Within r²SCAN, orthorhombic CaAg$_2$Zn [Pnma] is found to have a worst-axis resistivity scaling figure of merit ρ$_0$ × λ of 20.7 ×10⁻¹⁶ Ω m². hexagonal Sc$_3$Zr$_3$MnAs$_2$ [P$\bar{6}$2m] was studied in r²SCAN, where its worst-axis resistivity scaling figure of merit ρ$_0$ × λ equals 46.0 ×10⁻¹⁶ Ω m². orthorhombic YMg$_5$Ag$_2$ [Immm] was studied in r²SCAN, where its worst-axis resistivity scaling figure of merit ρ$_0$ × λ equals 14.3 ×10⁻¹⁶ Ω m². tetragonal SrRh$_2$P$_4$ [I4/mmm] was studied in r²SCAN, where its worst-axis resistivity scaling figure of merit ρ$_0$ × λ equals 25.2 ×10⁻¹⁶ Ω m². orthorhombic Y$_6$CoAs$_2$ [Imm2] was studied in r²SCAN, where its worst-axis resistivity scaling figure of merit ρ$_0$ × λ equals 85.3 ×10⁻¹⁶ Ω m² and its transport spin polarization equals 32 %. monoclinic Hf$_2$Co [C2/m] was studied in r²SCAN, where its worst-axis resistivity scaling figure of merit ρ$_0$ × λ equals 27.4 ×10⁻¹⁶ Ω m². Within r²SCAN, tetragonal Ca$_2$Pt$_4$Ga$_3$As [P$\bar{4}$m2] is found to have a worst-axis resistivity scaling figure of merit ρ$_0$ × λ of 91.6 ×10⁻¹⁶ Ω m². monoclinic Hf$_2$ZrCo$_2$Pd$_2$As$_4$ [Pm] was studied in r²SCAN, where its worst-axis resistivity scaling figure of merit ρ$_0$ × λ equals 193 ×10⁻¹⁶ Ω m². Within r²SCAN, hexagonal LaMgSn [P6$_3$/mmc] is found to have a worst-axis resistivity scaling figure of merit ρ$_0$ × λ of 32.5 ×10⁻¹⁶ Ω m² and a transport spin polarization of 8 %. HfTiAs2Te2 [Imm2] was studied in r²SCAN, where its worst-axis resistivity scaling figure of merit ρ$_0$ × λ equals 128 ×10⁻¹⁶ Ω m². tetragonal MgIr$_8$ [I4/mmm] was studied in r²SCAN, where its worst-axis resistivity scaling figure of merit ρ$_0$ × λ equals 15.6 ×10⁻¹⁶ Ω m². Within r²SCAN, UFeGeN [P4/nmm] is found to have a worst-axis resistivity scaling figure of merit ρ$_0$ × λ of 24.1 ×10⁻¹⁶ Ω m² and a transport spin polarization of 10 %. ZrCu4 [I4/m] was studied in r²SCAN, where its worst-axis resistivity scaling figure of merit ρ$_0$ × λ equals 18.4 ×10⁻¹⁶ Ω m². tetragonal MoCrSi$_4$ [P4/mmm] was studied in r²SCAN, where its worst-axis resistivity scaling figure of merit ρ$_0$ × λ equals 98.9 ×10⁻¹⁶ Ω m². Within r²SCAN, orthorhombic Mg$_2$Ag$_7$In$_2$ [Imm2] is found to have a worst-axis resistivity scaling figure of merit ρ$_0$ × λ of 18.9 ×10⁻¹⁶ Ω m². monoclinic Sr$_3$GaSn$_3$ [C2/m] was studied in r²SCAN, where its worst-axis resistivity scaling figure of merit ρ$_0$ × λ equals 118 ×10⁻¹⁶ Ω m². Within r²SCAN, orthorhombic Nb$_2$Ni$_3$B$_2$ [Cmmm] is found to have a worst-axis resistivity scaling figure of merit ρ$_0$ × λ of 30.9 ×10⁻¹⁶ Ω m². orthorhombic Ti$_3$Ta$_2$Rh [Cmmm] was studied in r²SCAN, where its worst-axis resistivity scaling figure of merit ρ$_0$ × λ equals 17.6 ×10⁻¹⁶ Ω m². tetragonal Y$_3$Cu$_2$Zn [P4/mmm] was studied in r²SCAN, where its worst-axis resistivity scaling figure of merit ρ$_0$ × λ equals 16.0 ×10⁻¹⁶ Ω m². Within r²SCAN, tetragonal Ca$_4$RhAg [P4/mmm] is found to have a worst-axis resistivity scaling figure of merit ρ$_0$ × λ of 31.8 ×10⁻¹⁶ Ω m². tetragonal LaRu$_2$Sb$_2$ [I4/mmm] was studied in r²SCAN, where its worst-axis resistivity scaling figure of merit ρ$_0$ × λ equals 32.4 ×10⁻¹⁶ Ω m². Within r²SCAN+rVV10, Au2InTe3 [Cc] is found to have a worst-axis resistivity scaling figure of merit ρ$_0$ × λ of 42.0 ×10⁻¹⁶ Ω m². Within r²SCAN, tetragonal V$_2$Ni$_9$Ag [P4/mmm] is found to have a worst-axis resistivity scaling figure of merit ρ$_0$ × λ of 64.3 ×10⁻¹⁶ Ω m². Hf3Ir2In3 [P-62m] was studied in r²SCAN, where its worst-axis resistivity scaling figure of merit ρ$_0$ × λ equals 53.7 ×10⁻¹⁶ Ω m². Within r²SCAN, Y6InSi2 [Immm] is found to have a worst-axis resistivity scaling figure of merit ρ$_0$ × λ of 55.6 ×10⁻¹⁶ Ω m² and a transport spin polarization of 1 %. Within r²SCAN, trigonal Ba$_7$In$_{13}$ [P$\bar{3}$m1] is found to have a worst-axis resistivity scaling figure of merit ρ$_0$ × λ of 50.4 ×10⁻¹⁶ Ω m². tetragonal ZrRhCu$_2$ [I$\bar{4}$m2] was studied in r²SCAN, where its worst-axis resistivity scaling figure of merit ρ$_0$ × λ equals 14.0 ×10⁻¹⁶ Ω m². Within r²SCAN, tetragonal HfTiZnGa [I$\bar{4}$m2] is found to have a worst-axis resistivity scaling figure of merit ρ$_0$ × λ of 32.3 ×10⁻¹⁶ Ω m². hexagonal La$_6$FeTe$_2$ [P$\bar{6}$2m] was studied in r²SCAN+rVV10, where its worst-axis resistivity scaling figure of merit ρ$_0$ × λ equals 60.3 ×10⁻¹⁶ Ω m². Within r²SCAN, Yb4Ni6Al23 [C2/m] is found to have a worst-axis resistivity scaling figure of merit ρ$_0$ × λ of 64.5 ×10⁻¹⁶ Ω m². orthorhombic Mg$_2$Cu$_3$Ga$_4$ [Fmmm] was studied in r²SCAN, where its worst-axis resistivity scaling figure of merit ρ$_0$ × λ equals 12.5 ×10⁻¹⁶ Ω m². orthorhombic Ag$_2$Zn$_4$Al$_5$ [Pbam] was studied in r²SCAN, where its worst-axis resistivity scaling figure of merit ρ$_0$ × λ equals 18.3 ×10⁻¹⁶ Ω m².